[r2SCAN] AlP (P63): cell volume V (Z = 14) = 595.0 Å³
[HSE06] Ag2ZrTeO6 (#148): cell volume (hexagonal axes, Z = 3) = 368.1 Å³, volume per atom = 12.27 Å³
[r2SCAN+U] MnCrNbO6 (#102): unit cell volume = 185.9 Å³, number of formula units Z = 2
[PBEsol] TiNbMn4 (#186): cell volume = 149.3 Å³, number of formula units Z = 2
[r2SCAN-L] YPd2AlGa2 (#164): unit cell volume = 106.8 Å³, number of atoms in the cell = 6
[PBEsol] CaTaN2 (R-3m): unit cell volume (hexagonal axes, Z = 3) = 142.0 Å³
[PET-OMat-S (machine-learned potential)] Y6Rh5Pd (Cmmm): unit cell volume = 491.0 Å³, number of formula units Z = 2
[PBEsol] BaAg2SiSe3S (Cm): unit-cell volume (Z = 2) = 391.3 Å³
[PET-OMat-S (machine-learned potential)] Ta2WMoSi8 (#35): volume of the conventional unit cell = 340.5 Å³, number of formula units Z = 2, volume per atom = 14.19 Å³
[r2SCAN] C13H11Br2N2Sb (#8): unit-cell volume (58 atoms) = 757.1 Å³
[r2SCAN] WAs (#63): volume of the unit cell (24 atoms) = 380.6 Å³
[r2SCAN+U] murdochite-type PbCu6O8: unit cell volume (Z = 4) = 794.4 Å³
[SevenNet-l3i5 (machine-learned potential)] ZrCo3B2 (#191): cell volume = 62.38 Å³, number of formula units Z = 1, volume per atom = 10.40 Å³
[SevenNet-0 (machine-learned potential)] AlBNSb (Cm): unit cell volume = 261.3 Å³, number of formula units Z = 4
[HSE06] KInO2 (P63/mmc): volume of the conventional unit cell (8 atoms) = 115.8 Å³
[r2SCAN+D4] chalcopyrite ZnSnP2 (I-42d): conventional cell volume (16 atoms) = 357.6 Å³, volume per atom = 22.35 Å³
[rVV10] SnGe3Te4 (P3m1): volume of the unit cell = 266.9 Å³, number of formula units Z = 1
[PBEsol] ordered Zr0.5Hf0.5O2 (#115): unit cell volume = 65.66 Å³, number of atoms in the cell = 6, volume per atom = 10.94 Å³
[r2SCAN] Nb2GeC MAX phase (P63/mmc): cell volume (Z = 2) = 114.9 Å³, volume per atom = 14.36 Å³
[r2SCAN+rVV10] ZnIn2SeS3 (#10): unit-cell volume (Z = 2) = 332.1 Å³
[r2SCAN] Rb3As5O9 (P31m): unit cell volume (17 atoms) = 354.1 Å³, volume per atom = 20.83 Å³
[r2SCAN] Mg4Au3Sn (#166): unit cell volume (hexagonal axes, Z = 3) = 450.2 Å³
[r2SCAN+rVV10] dithallium tritelluride (#9): unit cell volume = 698.0 Å³, number of formula units Z = 4
[PBEsol] HfVO4 (P21/c): volume of the unit cell (12 atoms) = 132.3 Å³, volume per atom = 11.02 Å³